1. BiMoO4 (No. 63): DFT (r2SCAN) G-modulus 66 GPa, E-modulus 171 GPa
2. LaYAu2 (No. 38): DFT (r2SCAN) real part of the dielectric constant at a wavelength of 633 nm -8.6, imaginary dielectric function ε_2(633 nm) 13
3. rock-salt SrTe (Fm-3m): r2SCAN+rVV10 D_calc 4.83 g/cm³, ΔE vs. competing phases -338 meV per atom, cohesive energy of the solid 4.26 eV atom⁻¹; vs measured: density = 4.83 g/cm³ (rock-salt), cohesive energy = 3.58 eV per atom
4. orthorhombic Ca3AsN, O dopant on an As site, at the allowed chemical potentials that minimize its formation energy: r2SCAN with HSE06 band edges formation energy ΔE_f with the Fermi level at the center of the bandgap 1.90 eV
5. ScPd4Sn (No. 12): DFT (r2SCAN) (remark: metallic, and in good metals electrons carry most of the heat) B/G ratio 5.90, longitudinal speed of sound 4.18 km s⁻¹, speed of sound (transverse waves) 1.55 km s⁻¹, average speed of sound 1.76 km s⁻¹, Debye temperature 206 K, minimum lattice thermal conductivity 0.63 W/(m·K)
6. AgTl2TaO4 (Cm): DFT (r2SCAN) minimum optical phonon frequency ω_min at the Γ point (imaginary modes negative) 20.12 cm^-1
7. Be2PbSiP4 (I-4): DFT (r2SCAN) average volume per atom 18.7 Å³ per atom
8. Cs2ThCl4IBr (No. 8): DFT (r2SCAN) minimum optical phonon frequency ω_min at the Γ point (imaginary modes negative) 21.76 cm^-1